First-principles data

formula	symmetry	theory	result
F<sub>5</sub>W	#15	r²SCAN+U+rVV10	mean W Bader volume 9.6 Å3; mean F Bader volume 14.5 Å3
Ni<sub>2</sub>WZn	#123	r²SCAN	mean W Bader volume 14.2 Å3; mean Ni Bader volume 11.8 Å3; mean Zn Bader volume 11.3 Å3